Computed values

Crystal & Symmetry & Functional & Result \\
\hline
monoclinic ZnGeO₃ & C2/m & DFT-r2SCAN & unit cell volume (20 atoms) 209.3 Å³ \\
Pt8CuAg & P4/m & r2SCAN+SOC & unit cell volume (Z = 1) 151.0 Å³ \\
bcc Nb & - & DFT-PBEsol & unit cell volume 35.47 Å³; number of atoms in the cell 2 \\
orthorhombic ordered Mg₀.₂₅Cd₀.₂₅Zn₀.₅Te & Amm2 & DFT-r2SCAN & unit cell volume 503.0 Å³; number of atoms in the cell 16 \\